First-principles data

formula	space group	system	theory	remark	formation energy with Fermi level in mid gap [eV]
tetragonal bismuth copper oxyselenide	P4/nmm	F substitutional on Se (FSe), growth conditions giving the lowest defect formation energy	r2SCAN with HSE06 band edges	-	1.14
ZnP2S6	C2/c	interstitial S, in the growth that favours it most	r2SCAN with HSE06 band edges	further charges may be stable	0.99
monoclinic Sb$_3$AsSe$_6$	P2$_1$/m	vacancy on the Se sublattice (VSe), at (0.03, 0.25, 0.88), Wyckoff 2e, for the growth condition that minimizes the defect's E$_f$	r2SCAN+rVV10 with HSE06 band edges	further charges may be stable	0.83
trigonal thallium platinum selenide (TlPt$_2$Se$_3$)	P$\bar{3}$m1	vacancy on the Tl sublattice (VTl), growth conditions giving the lowest defect formation energy	r2SCAN with HSE06 band edges	-	-0.04
orthorhombic cadmium zinc oxide (Cd$_3$ZnO$_4$)	Pmn2$_1$	Al substitutional on Zn (AlZn), growth conditions giving the lowest defect formation energy	r2SCAN with HSE06 band edges	further charges may be stable; Its formation energy is below zero at every Fermi level, so either the crystal takes up this defect in bulk, or a competing phase that would limit it isn't listed	-1.59
c-boron nitride	-	vacancy on the N sublattice (VN), growth conditions giving the lowest defect formation energy	r2SCAN with HSE06 band edges	further charges may be stable	3.65
Sc2In4O9	P-3c1	Zr on Sc's site, in the growth that favours it most	r2SCAN with HSE06 band edges	further charges may be stable	-1.03
rhombohedral magnesium cadmium oxide (MgCdO$_2$)	R$\bar{3}$m	Cl substitutional on O (ClO), growth conditions giving the lowest defect formation energy	r2SCAN with HSE06 band edges	further charges may be stable	1.33
La2GaN3	C2/c	N vacancy, site 4e at 0 0.6 0.25, in equilibrium with the phases into which the crystal would decompose	r2SCAN with HSE06 band edges	further charges may be stable	0.36
tetragonal CuAl$_3$P$_2$Se$_2$	P$\bar{4}$m2	H interstitial ($\mathrm{H_{i}}$), growth conditions giving the lowest defect formation energy	r2SCAN with HSE06 band edges	-	1.70
CuAu-I GaAlAs$_2$	-	vacancy on the Ga sublattice (VGa), growth conditions giving the lowest defect formation energy	r2SCAN with HSE06 band edges	further charges may be stable	2.58
tetragonal magnesium zinc oxide (Mg$_3$ZnO$_4$)	P4/mmm	F substitutional on O (FO), at (0, 0, 0.25), Wyckoff 2g, synthesis conditions most conducive to this defect	r2SCAN with HSE06 band edges	-	0.46
zinc-blende GeSi	F-43m	Sb on Ge's site, in the growth that favours it most	r2SCAN with HSE06 band edges	further charges may be stable	0.90
paraelectric barium aluminate	-	vacancy on the O sublattice (VO), position 2c, fractional coordinates 1/3, 2/3, 0.25, growth conditions minimizing the defect's E$_f$	r2SCAN with HSE06 band edges	further charges may be stable; The perfect crystal gains by a distortion that a defect or a carrier set off in another calculation, so it is probably unstable at 0 K, and these numbers are for the undistorted form	0.41
rhombohedral IrTe$_6$Br$_3$	R$\bar{3}$c	F substitutional on Br (FBr), in equilibrium with the host's decomposition products	r2SCAN+rVV10 with HSE06 band edges	-	0.54
rhombohedral cadmium tin fluoride (CdSnF$_6$)	R$\bar{3}$	O substitutional on F (OF), growth conditions giving the lowest defect formation energy	r2SCAN with HSE06 band edges	-	2.19